First-principles data

With optB88-vdW, we obtain for ordered Hg0.5Zn0.5S0.5Te0.5 (R3m, No. 160) a unit cell volume (hexagonal axes, 12 atoms) of 341.9 Å³ and a volume per atom of 28.49 Å³.
With DFT (r2SCAN), we obtain for ScZrIr2 (P4/mmm) a unit cell volume (Z = 1) of 68.80 Å³ and a volume per atom of 17.20 Å³.
Calculations on K2Mn2CrS4 (Ibam) with r2SCAN+rVV10 yield a unit cell volume of 807.8 Å³ and a number of formula units Z of 4.
With r2SCAN+U, we obtain for Cl6 Mn2 Ni1 (Pnnm, No. 58) a unit cell volume of 388.8 Å³ and a number of atoms in the cell of 18.
With DFT (r2SCAN), we obtain for Ir2 Mg2 Nb1 Ti1 Zn2 (P-4m2, No. 115) a unit cell volume (Z = 1) of 123.0 Å³.
Calculations on Al1 As2 Ga1 In1 P1 (Cm, No. 8) with DFT (PBEsol) yield a unit cell volume of 282.3 Å³ and a number of atoms in the cell of 12.
With r2SCAN+rVV10, we obtain for Hf2SnC MAX phase (P63/mmc, No. 194) a unit cell volume (Z = 2) of 137.2 Å³ and a volume per atom of 17.15 Å³.
With PET-OMat-S (machine-learned potential), we obtain for ThP2 (Pnma) a unit cell volume of 260.6 Å³, a number of atoms in the cell of 12 and a volume per atom of 21.71 Å³.
Calculations on Mg3GeO (Imma) with HISS yield a unit cell volume of 293.8 Å³, a number of formula units Z of 4 and a volume per atom of 14.69 Å³.
With DFT (PBEsol), we obtain for Mo1 Pt2 (C2/m, No. 12) a unit cell volume of 89.19 Å³, a number of atoms in the cell of 6 and a volume per atom of 14.86 Å³.
Calculations on aragonite CaCO3 with r2SCAN+rVV10 yield a unit cell volume (20 atoms) of 220.4 Å³.
With PET-OMat-S+D3(BJ) (machine-learned potential), we obtain for AlIn2GaTe2SeS (Cm) a unit cell volume of 477.7 Å³ and a number of formula units Z of 2.